Simulation summary

At the PBE level, BBeCuS4Zn in I-4 (spin polarization neglected) shows a calculated density of 3.67 g cm⁻³ and an E_coh of 3.99 eV/atom.
According to r2SCAN, FLi in P6_3/mmc has a calculated density of 2.31 g cm⁻³ and an E_coh of 4.37 eV/atom. Experimentally, FLi (Fm-3m) has a density of 2.64 g/cm³ (single crystal, 295.4 K) and a cohesive energy of 4.35 eV per atom (single crystal).
According to r²SCAN+D4, (CH4O)2(Br2) in P2_1/c has a calculated density of 2.03 g cm⁻³ and a ΔE vs. competing phases of 209 meV per atom.
According to r²SCAN+rVV10, CoHf3N in Cmcm has a calculated density of 13.18 g cm⁻³, a ΔE vs. competing phases of -23 meV per atom, an E_coh of 7.01 eV/atom and a density of states at the Fermi level of 0.36 per eV per atom.
At the r2SCAN level, CaPb3 in Pm-3m shows a calculated density of 9.26 g cm⁻³, an E_coh of 3.04 eV/atom and a density of states at the Fermi level of 0.26 per eV per atom.
According to r²SCAN+rVV10, BaCs2Te2 in Ibam has a calculated density of 3.91 g cm⁻³ and an E_coh of 3.21 eV/atom.
According to r2SCAN, Mn3Pt in P-4m2 has a calculated density of 10.25 g cm⁻³, an E_coh of 4.31 eV/atom and a density of states at the Fermi level of 0.59 per eV per atom.
At the r2SCAN level, CaPbSr in Pnma shows a calculated density of 5.20 g cm⁻³, a ΔE vs. competing phases of -34 meV per atom and an E_coh of 3.00 eV/atom.
At the r2SCAN level, Cl2O11W4 in P3m1 shows a calculated density of 4.78 g cm⁻³ and an E_coh of 6.00 eV/atom.
According to r²SCAN+rVV10, AlInS3 in Cmc2_1 has a calculated density of 3.55 g cm⁻³, a ΔE vs. competing phases of 3 meV per atom and an E_coh of 4.14 eV/atom.
At the PBE level, CeMo2P2 in I4/mmm shows a calculated density of 7.30 g cm⁻³, a ΔE vs. competing phases of 178 meV per atom, an E_coh of 5.50 eV/atom and a density of states at the Fermi level of 1.56 per eV per atom.
According to r2SCAN, Cs4O3Zn in Aea2 has a calculated density of 4.53 g cm⁻³, a ΔE vs. competing phases of 43 meV per atom and an E_coh of 2.89 eV/atom.
At the r2SCAN level, Al2AuLi in Fm-3m shows a calculated density of 7.19 g cm⁻³, an E_coh of 3.43 eV/atom and a density of states at the Fermi level of 0.17 per eV per atom.
According to r2SCAN, Ga2SnAs2 in Imm2 has a calculated density of 5.40 g cm⁻³, a ΔE vs. competing phases of 81 meV per atom, an E_coh of 3.22 eV/atom and a density of states at the Fermi level of 0.01 per eV per atom.
According to r²SCAN+rVV10, F2ORu in Pm has a calculated density of 5.32 g cm⁻³, a ΔE vs. competing phases of 23 meV per atom and an E_coh of 4.49 eV/atom.
According to r²SCAN+rVV10, C2Lu4PbSb in P-6m2 has a calculated density of 10.75 g cm⁻³, a ΔE vs. competing phases of 13 meV per atom, an E_coh of 5.75 eV/atom and a density of states at the Fermi level of 0.31 per eV per atom.
According to PBE, As3Be4Na in P4/mmm has a calculated density of 3.57 g cm⁻³, a ΔE vs. competing phases of 10 meV per atom and an E_coh of 3.32 eV/atom.
At the r2SCAN level, Ga8Rh3Y3 in Immm shows a calculated density of 7.54 g cm⁻³, a ΔE vs. competing phases of 43 meV per atom, an E_coh of 4.45 eV/atom and a density of states at the Fermi level of 0.51 per eV per atom.
At the r²SCAN+U level, KMnO2 in Pna21 shows a calculated density of 3.44 g cm⁻³.
At the r²SCAN+U level, CrF6K2Zn in P4/mmm shows a calculated density of 3.70 g cm⁻³ and a ΔE vs. competing phases of 51 meV per atom.
According to r²SCAN+rVV10, 2H-LiNbSe2 in P63/mmc has a calculated density of 5.94 g cm⁻³, a ΔE vs. competing phases of -75 meV per atom and an E_coh of 4.69 eV/atom.
According to r²SCAN+U, LiMnO6Pd2 in C2/m has a calculated density of 5.42 g cm⁻³ and a density of states at the Fermi level of 0.29 per eV per atom.
According to PBE, As4PaRh6 in P-6m2 has a calculated density of 10.84 g cm⁻³, a ΔE vs. competing phases of 37 meV per atom, an E_coh of 5.43 eV/atom and a density of states at the Fermi level of 0.79 per eV per atom.
According to r2SCAN, marcasite-type FeSe2 in Pnnm has a calculated density of 7.19 g cm⁻³ and an E_coh of 3.54 eV/atom. Measurements on it find a density of 7.134 g/cm³ (300 K).
At the r²SCAN+rVV10 level, AgNbS2 in P6_3/mmc shows a calculated density of 6.31 g cm⁻³, a ΔE vs. competing phases of 71 meV per atom and an E_coh of 4.90 eV/atom.
According to r2SCAN, BaBi2MgMn in P4/nmm has a calculated density of 6.73 g cm⁻³, a ΔE vs. competing phases of 18 meV per atom and an E_coh of 2.96 eV/atom.
At the r2SCAN level, Ca3Pd8Sn3 in Pm-3m shows a calculated density of 7.42 g cm⁻³, an E_coh of 4.05 eV/atom and a density of states at the Fermi level of 0.48 per eV per atom.
At the r2SCAN level, titanite-type AlCaO5Ta shows a calculated density of 5.41 g cm⁻³ and an E_coh of 6.80 eV/atom.
According to PBE, Ni4TiZn in Amm2 has a calculated density of 8.05 g cm⁻³, a ΔE vs. competing phases of 60 meV per atom, an E_coh of 4.59 eV/atom and a density of states at the Fermi level of 0.60 per eV per atom.
At the r2SCAN level, Zr2Ir6B in Fm-3m shows a calculated density of 17.01 g cm⁻³, an E_coh of 7.59 eV/atom and a density of states at the Fermi level of 0.358 per eV per atom.
According to r2SCAN, ScNi2Al3 in P6/mmm has a calculated density of 4.56 g cm⁻³, a ΔE vs. competing phases of 31 meV per atom, an E_coh of 4.67 eV/atom and a density of states at the Fermi level of 0.41 per eV per atom.
According to r²SCAN+rVV10, LiZnInN2 in P-4m2 has a calculated density of 6.02 g cm⁻³, a ΔE vs. competing phases of 49 meV per atom and an E_coh of 3.37 eV/atom.